compound & space group & system & functional & result \\
\hline
TiAu4 & I4/m & -2% biaxial strain in the (001) plane & PBEsol+DMFT & electronic heat capacity coefficient γ 8.975 mJ/(mol K²) \\
K4PaNp3S8 & R-3m & - & r²SCAN+rVV10 & energy above hull 17 meV/atom; cohesive energy 5.01 eV/atom; states at Fermi level 0.28 per eV per atom; unenhanced Sommerfeld coefficient 10.4 mJ/(mol K²); density 5.30 g/cm³; formation energy with spin-orbit coupling -1.828 eV/atom \\